Simulation summary

## tetragonal LaPt$_2$Al$_4$Si (space group P4/nmm, no. 129)
r²SCAN results
energy above hull: 0.0 meV/atom
cohesive energy: 5.32 eV/atom
states at Fermi level: 0.38 per eV per atom
unenhanced Sommerfeld coefficient: 7.12 mJ/(mol K²)
density: 7.44 g/cm³
formation energy with spin-orbit coupling: -1.021 eV/atom

## BaLaSi (space group Pnma)
r²SCAN results
energy above hull: 49 meV/atom
cohesive energy: 4.05 eV/atom
states at Fermi level: 0.52 per eV per atom
unenhanced Sommerfeld coefficient: 3.66 mJ/(mol K²)
density: 4.97 g/cm³